According to r2SCAN+U, triclinic Co$_{2}$AsO$_{3}$(AsO$_{4}$) in P1 has a unit cell volume (11 atoms) of 135.1 Å³.
According to r²SCAN, orthorhombic CuSbS in Pnma has a unit-cell volume of 269.9 Å³, a number of atoms in the cell of 12 and a volume per atom of 22.49 Å³.
At the r2SCAN+rVV10 level, AsCl7 in R3m shows a unit cell volume (hexagonal axes) of 1110 Å³ and a number of atoms in the cell of 24.
According to PET-OMat-S (machine-learned potential), orthorhombic TaVB$_{4}$ in Immm has a volume of the unit cell of 103.6 Å³ and a number of atoms in the cell of 12.
According to SevenNet-0 (machine-learned potential), Cs3KAg2Bi2 in Pm (remark: doubtful: it relaxed to a cell whose proportions differ from the given one's by over 8%) has a unit-cell volume of 348.9 Å³ and a number of formula units Z of 1.
At the MACE-MPA-0 (machine-learned potential) level, rhombohedral ScGaAl$_{2}$O$_{6}$ in R3 shows a unit cell volume (hexagonal axes) of 291.4 Å³ and a number of formula units Z of 3.
According to r²SCAN, hexagonal Sr$_{3}$SbBO$_{3}$ in P6$_{3}$/mmc has a volume of the unit cell (Z = 2) of 338.2 Å³.
At the Stillinger-Weber (force field) level, Cd3SSeTe in P3m1, #156 shows a unit-cell volume (Z = 1) of 171.8 Å³.
According to r²SCAN, tetragonal Cl$_{2}$O in I4$_{1}$/amd has a volume of the conventional unit cell (24 atoms) of 544.3 Å³ and a volume per atom of 22.68 Å³.
According to r²SCAN, rhombohedral Sc$_{6}$TeO$_{12}$ in R-3 has a volume of the conventional unit cell (hexagonal axes) of 647.7 Å³ and a number of atoms in the cell of 57.
According to r²SCAN, monoclinic GePb$_{3}$ in P2/m has a cell volume V (Z = 2) of 234.1 Å³.
According to r²SCAN, triclinic CsH$_{2}$P$_{3}$O$_{9}$ in P1 has a unit cell volume (Z = 1) of 256.5 Å³.
At the r²SCAN level, orthorhombic Ni$_{2}$Ru$_{2}$Al$_{5}$Si$_{3}$ in Fmm2 shows a cell volume (Z = 4) of 710.7 Å³.
According to r²SCAN, orthorhombic CdZnSn$_{4}$O$_{10}$ in Amm2 has a volume of the conventional unit cell of 437.3 Å³, a number of formula units Z of 2 and a volume per atom of 13.66 Å³.
According to HSE, rhombohedral Au$_{2}$NbSe in R-3m has a unit cell volume (hexagonal axes) of 245.1 Å³ and a number of formula units Z of 3.
According to r²SCAN, rhombohedral KP$_{3}$ in R3 has a unit-cell volume (hexagonal axes, 72 atoms) of 2041 Å³.